First-principles data

Compound & Theory & Remark & Result \\
\hline
orthorhombic RbO(001)/cubic InP(110) & r²SCAN+rVV10 with HSE06 band edges & - & valence band offset of RbO with respect to InP 0.819 eV; conduction band offset of RbO with respect to InP 2.94 eV \\
cubic La₂Hf₂O₇(110)/cubic AlP(110) & r²SCAN+rVV10 with HSE06 band edges & - & valence band offset of La₂Hf₂O₇ with respect to AlP -2.21 eV; conduction band offset of La₂Hf₂O₇ with respect to AlP 1.43 eV \\
P21/m Zn3Mo2O9(001) on Cmcm Gd3NbO7(010) & r²SCAN+rVV10 with HSE06 band edges & 4f levels left out & valence band offset of Zn₃Mo₂O₉ with respect to Gd₃NbO₇ 0.58 eV; conduction band offset of Zn₃Mo₂O₉ with respect to Gd₃NbO₇ 0.73 eV \\
tetragonal ZnSnAs₂(100)/cubic CaS(100) & r²SCAN+rVV10 with HSE06 band edges & - & valence band offset of ZnSnAs₂ with respect to CaS 2.09 eV; conduction band offset of ZnSnAs₂ with respect to CaS -0.667 eV \\
α-AlAsO₄(01-12)/rhombohedral Al₂O₃(01-12) & r²SCAN+rVV10 with HSE06 band edges & - & valence band offset of AlAsO₄ with respect to Al₂O₃ -0.48 eV; conduction band offset of AlAsO₄ with respect to Al₂O₃ -2.45 eV \\
F-43m InAs(110) on P-4m2 InGaAs2(100) [zincblende (110)], fit 3 & r²SCAN+rVV10 with HSE06 band edges & this method missed its lab check & valence band offset of InAs with respect to InGaAs₂ -0.06 eV; conduction band offset of InAs with respect to InGaAs₂ -0.33 eV \\
Fm-3m PbS(100) on I-43m Li3NbO4(100) & r²SCAN+rVV10 with HSE06 band edges & - & valence band offset of PbS with respect to Li₃NbO₄ 2.71 eV \\
tetragonal La₂O₂Te(103)/cubic BaSnO₃(110) & r²SCAN+rVV10 with HSE06 band edges & - & valence band offset of La₂O₂Te with respect to BaSnO₃ 2.69 eV; conduction band offset of La₂O₂Te with respect to BaSnO₃ 2.72 eV \\
tetragonal LiOH(001)/cubic BaO(100) & r²SCAN+rVV10 with HSE06 band edges & - & valence band offset of LiOH with respect to BaO -2.36 eV; conduction band offset of LiOH with respect to BaO 0.601 eV \\
P-1 In4Sn3O12(001) on P4/nmm NaMgAs(001) & r²SCAN+rVV10 with HSE06 band edges & - & valence band offset of In₄Sn₃O₁₂ with respect to NaMgAs -3.10 eV; conduction band offset of In₄Sn₃O₁₂ with respect to NaMgAs -2.08 eV \\
cubic Rb₂O(110)/tetragonal ScVO₄(101) & r²SCAN+rVV10 with HSE06 band edges & - & valence band offset of Rb₂O with respect to ScVO₄ 2.60 eV; conduction band offset of Rb₂O with respect to ScVO₄ 1.21 eV \\
InSe(0001) (P6₃/mmc)/tetragonal CuInSe₂(101) & r²SCAN+rVV10 with HSE06 band edges & - & valence band offset of InSe with respect to CuInSe₂ -0.0312 eV; conduction band offset of InSe with respect to CuInSe₂ 0.349 eV \\
monoclinic BiVO₄(010)/C-type Lu₂O₃(100) & r²SCAN+rVV10 with HSE06 band edges & - & valence band offset of BiVO₄ with respect to Lu₂O₃ -0.141 eV; conduction band offset of BiVO₄ with respect to Lu₂O₃ -2.72 eV \\
orthorhombic Si₂CN₄(100)/cubic HfO₂(110) & r²SCAN+rVV10 with HSE06 band edges & - & valence band offset of Si₂CN₄ with respect to HfO₂ 0.74 eV; conduction band offset of Si₂CN₄ with respect to HfO₂ 1.08 eV \\
P63/mmc YCuO2(10-10) on Pnma Ca3AsN(110) & r²SCAN+rVV10 with HSE06 band edges & - & valence band offset of YCuO₂ with respect to Ca₃AsN -2.28 eV; conduction band offset of YCuO₂ with respect to Ca₃AsN 0.02 eV \\
palmierite-type Sr₃V₂O₈(0001)/tetragonal SnO₂(101) & r²SCAN+rVV10 with HSE06 band edges & - & valence band offset of Sr₃V₂O₈ with respect to SnO₂ -1.03 eV; conduction band offset of Sr₃V₂O₈ with respect to SnO₂ 1.35 eV \\